DFT results

crystal  symmetry  case  theory  remark  result
AgNa₂PaSe₄  P2/m, #10  -  r2SCAN+rVV10  -  effective mass of electrons along the crystallographic b axis 4.3 m_0; me* (2° from [101]) 12 m_0
DyHoGeCl2  P3m1  -  r2SCAN+rVV10  4f levels left out  E above hull 0.0 meV atom⁻¹; ρ_calc 6.07 g/cm^3
Co₂Se₄V  C2/m, #12  -  r2SCAN meta-GGA  -  modulus of elasticity in shear 49.9 GPa; E-modulus 126 GPa; Poisson's ratio ν 0.26; ρ_calc 6.54 g/cm^3; B 88.2 GPa; universal anisotropy index A^U 0.14
CSbSc₃  Pm-3m, #221  -  r2SCAN meta-GGA  -  modulus of elasticity in shear 80.3 GPa; E-modulus 193 GPa; Poisson's ratio ν 0.20; ρ_calc 4.85 g/cm^3; B 107 GPa; universal anisotropy index A^U 0.06
C₄H₁₂Br₄FeP  F-43m, #216  pressure: 0.5 GPa  DFT-LDA  -  largest single-site spin moment (m_max) 3.558 Bohr magnetons
FeMoO₈Sr₄  C2/m, #12  -  r2SCAN+U  -  V/N 13.9 Å3/atom
Ra2LaIrO6  Fm-3m  -  HSE06 hybrid DFT  -  calculated minimum direct energy gap 1.25 eV
CuGa₂LiS₂Se₂  C2, #5  -  PET-OMat-S+D3(BJ) (machine-learned potential)  -  lowest optical-branch frequency at the BZ center (negative for an imaginary mode) 68.32 cm^-1